* ScAl2Ge [I4/mmm]: linear response in r2SCAN λep (r2SCAN, with any SOC correction) 0.30